DFT results

rhombohedral Hg3GeF6 (space group R-3m, No. 166) was studied in r2SCAN meta-GGA, where its ρ_calc equals 6.51 g/cm3 and its cohesive energy equals 2.93 eV/atom.
Na3Cr2H9 (space group R3m) was studied in r2SCAN meta-GGA, where its average volume per atom equals 11.0 Å³ per atom.